- La3AsS3 (space group #11), +0.8% strain applied along the [001] axis: DFT (PBEsol) atomic volume 28.1 A^3/atom
- intermetallic Y2Mg3Ni2 (space group #65): r2SCAN meta-GGA imaginary dielectric function ε_2 (interband only) at 3 eV 9.5, imaginary dielectric function ε_2 (interband only) at 5 eV 3.1
- GaN(110) [F-43m]/ScAuSn(110) [F-43m] heterojunction: r2SCAN+rVV10 with HSE06 band edges band offset VBM(GaN) − VBM(ScAuSn) -2.75 eV, band offset CBM(GaN) − CBM(ScAuSn) 0.0964 eV
- TaNiSi (tantalum nickel silicide) (space group #216): TM atomic volume 14.7 A^3/atom
- cesium fluoborate (CsBF4) (space group #62), radium on the cesium site (RaCs), site fraction 1/4: r2SCAN meta-GGA energy of substitution 1.38 eV
- MoAl3 (space group C2/m): r2SCAN meta-GGA (remark: metallic, and in good metals electrons carry most of the heat) bulk modulus divided by modulus of rigidity 1.37, longitudinal elastic wave velocity (v_l) 7.71 km/s, shear sound velocity 4.69 km/s, mean sound velocity v_m 5.18 km/s, Debye temperature θ_D 626 K, minimum lattice thermal conductivity κ_min 1.6 W/m·K
- Ba3Ca4O7 (barium calcium oxide) (space group #71): r2SCAN meta-GGA formation energy -2.87 eV/atom
- BiGaTe2 (bismuth gallium telluride) (space group #166): HSE06 hybrid DFT calculated bandgap 0.32 eV
- intermetallic Co2RhPd (space group #123): r2SCAN+SOC net spin magnetization 1.24 T
- KNa2BO3 (space group #59): r2SCAN shifted to the HSE06 gap energy at which direct absorption first reaches 1 per micrometre 5.66 eV, calculated onset energy in excess of the band gap E_g 0.99 eV, energy at which direct absorption first reaches 10 per micrometre 6.85 eV, direct absorption coefficient at 589 nm 0.00 per μm, ideal solar cell efficiency for a 0.5 μm thick absorber with direct absorption only 0.0 %
- intermetallic InSnCu2 (space group #187), 1/1 superlattice: r2SCAN meta-GGA ρ 8.115 g/cc, average nearest-neighbour interatomic distance 2.599 angstrom, unit-cell parameter a 4.106 angstrom, cell parameter along the c axis 5.055 angstrom, average distance d_avg from Sn to the 6 nearest atoms 2.682 angstrom, average distance d_avg from In to the 6 nearest atoms 2.690 angstrom
- HfZr2As2 (hafnium zirconium arsenide) (space group #127): r2SCAN meta-GGA L* (CIELAB colour) 74, CIELAB a* (+ red, − green) 1, CIELAB yellow-blue coordinate b* 3, C*_ab 3